Computed values

compound	space group	functional	result
Hf4ZnC2Bi	P-6m2, no. 187	r²SCAN	states at Fermi level with spin-orbit coupling 0.44 per eV per atom
cubic Laves phase Ir2Lu	-	r²SCAN	states at Fermi level with spin-orbit coupling 0.68 per eV per atom; cohesive energy with spin-orbit coupling 6.55 eV/atom
La8SiTe4S3	R-3m	r2SCAN+rVV10	states at Fermi level with spin-orbit coupling 0.47 per eV per atom
Bi2HgSr2	Cmc21, no. 36	r2SCAN+rVV10	states at Fermi level with spin-orbit coupling 0.03 per eV per atom
Zr2GaTe4	P2/m, no. 10	r2SCAN+rVV10	states at Fermi level with spin-orbit coupling 0.42 per eV per atom
ordered MgRh2Sn0.5Ge0.5	P4/mmm, no. 123	r²SCAN	states at Fermi level with spin-orbit coupling 0.38 per eV per atom
Ca2Ir3ZnGe4	P-4m2	r²SCAN	states at Fermi level with spin-orbit coupling 0.49 per eV per atom
Au3In2	P-3m1	r²SCAN	states at Fermi level with spin-orbit coupling 0.26 per eV per atom